Simulation summary

r2SCAN+rVV10 predicts that glassy Ge<sub>13</sub>As<sub>13</sub>Se<sub>74</sub> (remark: a learned potential made the glass) has a material density of 4.221 g/cm³, a Young modulus of 12.749 GPa, a mean coordination of 2.387, an average bond distance of 2.390 Å and an energy of formation of -0.072 eV atom⁻¹. DFT (r2SCAN) gives Pb(SeO<sub>3</sub>)<sub>2</sub> (space group P2<sub>1</sub>/c, #14) a D<sub>calc</sub> of 5.26 g/cm³. When Pb(SeO3)2 (monoclinic) is measured, the density is 5.461 g/cm³ (X-ray diffraction). DFT (r2SCAN) predicts that VH<sub>2</sub> (vanadium dihydride) (space group I4/mmm, #139) has a D<sub>calc</sub> of 4.40 g/cm³, a decomposition energy ΔE<sub>d</sub> (compound minus competing phases) of -92 meV per atom and a density of states at the Fermi level of 0.41 per eV per atom. As measured, VH2 (Fm-3m) has a density of 4.51 g/cm³. DFT (r2SCAN) gives melt-quenched amorphous Mn<sub>35</sub>Co<sub>31</sub>B<sub>20</sub>P<sub>14</sub> (remark: a learned potential made the glass) a material density of 6.69 g/cm³. r2SCAN+U+rVV10 gives NaTi<sub>2</sub>BrCl<sub>8</sub> (space group P2<sub>1</sub>, #4) a D<sub>calc</sub> of 2.62 g/cm³ and a decomposition energy ΔE<sub>d</sub> (compound minus competing phases) of 13 meV per atom. r2SCAN+U gives Zn<sub>4</sub>Cr<sub>3</sub>Ti(P<sub>2</sub>O<sub>7</sub>)<sub>4</sub> (space group P1, #1) a D<sub>calc</sub> of 3.94 g/cm³ and a decomposition energy ΔE<sub>d</sub> (compound minus competing phases) of 56 meV per atom. r2SCAN+rVV10 predicts that Y<sub>2</sub>NiSnSe<sub>6</sub> (space group P2<sub>1</sub>/c, #14) has a D<sub>calc</sub> of 5.98 g/cm³, a decomposition energy ΔE<sub>d</sub> (compound minus competing phases) of 73 meV per atom and a cohesive energy of the solid of 4.56 eV atom⁻¹. hybrid DFT (HSE06) gives CuAgZnSiTe4 (space group I-4) a D<sub>calc</sub> of 5.649 g/cm³, a mean nearest-neighbour distance of 2.595 Å, a unit cell dimension a of 6.078 Å, a c-axis length of 12.34 Å and a mean distance between the zinc site and the 4 closest atoms of 2.708 Å. r2SCAN+rVV10 predicts that amorphous In12Ge11Te77 (remark: a learned potential made the glass) has a material density of 5.70 g/cm³. r2SCAN+rVV10 gives glassy 78.8SiO<sub>2</sub>·21.2Al<sub>2</sub>O<sub>3</sub> (remark: a learned potential made the glass) a material density of 2.412 g/cm³, a Young modulus of 83.559 GPa, a cation coordination number (mean) of 4.068, an average bond distance of 1.678 Å and an energy of formation of -3.001 eV atom⁻¹. r2SCAN+rVV10 predicts that glassy As<sub>16</sub>Te<sub>58</sub>Se<sub>26</sub> has a material density of 5.280 g/cm³, a Young modulus of 17.491 GPa, a mean coordination of 2.310, an average bond distance of 2.662 Å and an energy of formation of 0.078 eV atom⁻¹. r2SCAN+rVV10 gives Cu2Ga2S3Se (space group Cm) a D<sub>calc</sub> of 4.986 g/cm³, a mean nearest-neighbour distance of 2.282 Å, a unit cell dimension a of 11.85 Å, a b of 3.721 Å, a c-axis length of 6.702 Å and a cell angle beta (conventional cell) of 95.39 degrees. DFT (r2SCAN) predicts that Fe<sub>3</sub>Rh<sub>4</sub>In (space group P4/mmm, #123) has a D<sub>calc</sub> of 10.14 g/cm³, a decomposition energy ΔE<sub>d</sub> (compound minus competing phases) of 4 meV per atom, a cohesive energy of the solid of 5.07 eV atom⁻¹ and a density of states at the Fermi level of 0.49 per eV per atom. DFT (r2SCAN) gives Cs<sub>3</sub>Bi<sub>7</sub>Se<sub>12</sub> (space group Cm, #8) a D<sub>calc</sub> of 6.26 g/cm³, a decomposition energy ΔE<sub>d</sub> (compound minus competing phases) of 2 meV per atom and a cohesive energy of the solid of 2.92 eV atom⁻¹. r2SCAN+rVV10 gives KLa2CuSe4 (space group Cmcm) a D<sub>calc</sub> of 5.08 g/cm³, a decomposition energy ΔE<sub>d</sub> (compound minus competing phases) of 6 meV per atom and a cohesive energy of the solid of 4.85 eV atom⁻¹. a learned potential predicts that glassy 74.2SiO<sub>2</sub>·18.2Y<sub>2</sub>O<sub>3</sub>·7.5Ta<sub>2</sub>O<sub>5</sub> has a mass density ρ<sub>m</sub> of 3.786 g/cm³, a number density of 70.20 atoms/nm³ and a mean coordination number (CN) of cations of 4.888.